r²SCAN+rVV10 run on 1T-PtSe2 (space group P-3m1, no. 164) finished: lattice vibrational entropy at 50 K = 10.8 J/(mol K), lattice vibrational entropy at 100 K = 33.9 J/(mol K), lattice vibrational entropy at 200 K = 73.8 J/(mol K), lattice vibrational entropy at 298 K = 101.1 J/(mol K), lattice vibrational entropy at 600 K = 151.8 J/(mol K), lattice vibrational entropy at 1000 K = 189.6 J/(mol K)
r²SCAN run on TiZrN2 (space group R-3m, no. 166) finished: lattice vibrational entropy at 50 K = 2.0 J/(mol K), lattice vibrational entropy at 100 K = 13.2 J/(mol K), lattice vibrational entropy at 200 K = 43.6 J/(mol K), lattice vibrational entropy at 298 K = 70.8 J/(mol K), lattice vibrational entropy at 600 K = 131.2 J/(mol K), lattice vibrational entropy at 1000 K = 180.0 J/(mol K)
r²SCAN+rVV10 run on AcBrClF (space group R3m, no. 160) finished: lattice vibrational entropy at 50 K = 24.0 J/(mol K), lattice vibrational entropy at 100 K = 60.0 J/(mol K), lattice vibrational entropy at 200 K = 114.4 J/(mol K), lattice vibrational entropy at 298 K = 150.8 J/(mol K), lattice vibrational entropy at 600 K = 218.4 J/(mol K), lattice vibrational entropy at 1000 K = 268.8 J/(mol K)
r²SCAN+rVV10 run on Ca2LaInSe4 (space group P2/m) finished: lattice vibrational entropy at 50 K = 48.0 J/(mol K), lattice vibrational entropy at 100 K = 132.8 J/(mol K), lattice vibrational entropy at 200 K = 252.8 J/(mol K), lattice vibrational entropy at 298 K = 328.8 J/(mol K), lattice vibrational entropy at 600 K = 465.6 J/(mol K), lattice vibrational entropy at 1000 K = 567.2 J/(mol K)
r²SCAN run on Sr3P4O13 (space group P-1, no. 2) finished: lattice vibrational entropy at 50 K = 32 J/(mol K), lattice vibrational entropy at 100 K = 110 J/(mol K), lattice vibrational entropy at 200 K = 256 J/(mol K), lattice vibrational entropy at 298 K = 374 J/(mol K), lattice vibrational entropy at 600 K = 642 J/(mol K), lattice vibrational entropy at 1000 K = 874 J/(mol K)
r²SCAN+rVV10 run on NiAs-type ScTe finished: lattice vibrational entropy at 50 K = 8.4 J/(mol K), lattice vibrational entropy at 100 K = 26.4 J/(mol K), lattice vibrational entropy at 200 K = 54.4 J/(mol K), lattice vibrational entropy at 298 K = 73.0 J/(mol K), lattice vibrational entropy at 600 K = 107.0 J/(mol K), lattice vibrational entropy at 1000 K = 132.4 J/(mol K)
r²SCAN run on Ga5CoYb (space group P4/mmm, no. 123) finished: lattice vibrational entropy at 50 K = 24.5 J/(mol K), lattice vibrational entropy at 100 K = 85.4 J/(mol K), lattice vibrational entropy at 200 K = 183.4 J/(mol K), lattice vibrational entropy at 298 K = 247.8 J/(mol K), lattice vibrational entropy at 600 K = 366.8 J/(mol K), lattice vibrational entropy at 1000 K = 455.0 J/(mol K)
r²SCAN run on Mg6Ni16Si7 (space group Fm-3m) finished: lattice vibrational entropy at 50 K = 26 J/(mol K), lattice vibrational entropy at 100 K = 162 J/(mol K), lattice vibrational entropy at 200 K = 473 J/(mol K), lattice vibrational entropy at 298 K = 716 J/(mol K), lattice vibrational entropy at 600 K = 1189 J/(mol K), lattice vibrational entropy at 1000 K = 1552 J/(mol K)